First-principles data

| compound | space group | functional | spectral position of the reflectivity minimum [nm] | reflectivity at the bottom of the spectral dip [%] |
|---|---|---|---|---|
| Ta2PtTe6 | C2/m | r2SCAN+rVV10 | 480 | 33 |
| Ti2NiZn | P4/mmm, No. 123 | DFT-r2SCAN | 460 | 46 |
| Sc3AgAu2 | P-3m1, No. 164 | DFT-r2SCAN | 510 | 26 |
| Sc4AsTe4 | C2/m, No. 12 | r2SCAN+rVV10 | 430 | 34 |
| BaPt4Ge4 | I4/m, No. 87 | DFT-r2SCAN | 740 | 45 |
| YZr5N6 | C2/m | DFT-r2SCAN | 400 | 5 |
| Sr3Ir4In4 | I-43m | DFT-r2SCAN | 480 | 30 |
| CaHf4Ir5 | P4/mmm, No. 123 | DFT-r2SCAN | 460 | 34 |
| La2Rh3Au | R-3m, No. 166 | DFT-r2SCAN | 490 | 51 |
| ZrPdCu | I4mm | DFT-r2SCAN | 480 | 39 |
| Ag7ZnAl4 | C2/m, No. 12 | DFT-r2SCAN | 460 | 63 |
| ZrRh4Sn6 | I-42m | DFT-r2SCAN | 660 | 44 |
| Hf6GeBi2 | P-62m, No. 189 | DFT-r2SCAN | 410 | 33 |
| YScPTe | R3m, No. 160 | DFT-r2SCAN | 560 | 31 |
| LaMgPdAg | R3m, No. 160 | DFT-r2SCAN | 440 | 38 |
| Zr2Co | Pnma, No. 62 | DFT-r2SCAN | 600 | 52 |
| CaCoPN | P4/nmm, No. 129 | DFT-r2SCAN | 720 | 20 |
| Sr2ZrPd3As4 | P-4m2 | DFT-r2SCAN | 420 | 34 |
| La2GeTe | R-3m | r2SCAN+rVV10 | 620 | 29 |
| SmZn | Pm-3m, No. 221 | DFT-r2SCAN | 400 | 49 |
| Y3Zn2In9 | Immm, No. 71 | DFT-r2SCAN | 520 | 64 |
| Mg4Rh7P6 | Im-3m, No. 229 | DFT-r2SCAN | 490 | 46 |
| Ca4MgZn3 | R-3m, No. 166 | DFT-r2SCAN | 700 | 47 |
| TiTa2Al | P4/mmm, No. 123 | DFT-r2SCAN | 430 | 51 |
| TiIr2Ga2 | Pmmn | DFT-r2SCAN | 400 | 49 |
| MgNi4Zn3 | P4/mmm, No. 123 | DFT-r2SCAN | 400 | 32 |
| YAg6O8Cl | Fm-3m, No. 225 | DFT-r2SCAN | 610 | 19 |
| V4Mo2Al3C3 | C2/c, No. 15 | DFT-r2SCAN | 540 | 42 |
| Sc6Ru5Ga | Immm, No. 71 | DFT-r2SCAN | 440 | 40 |
| K3Zn2F9 | P-3m1, No. 164 | DFT-r2SCAN | 550 | 1 |
| HfRuC | P-62m, No. 189 | DFT-r2SCAN | 700 | 45 |
| Mg2NiPdGa4 | Amm2 | DFT-r2SCAN | 580 | 53 |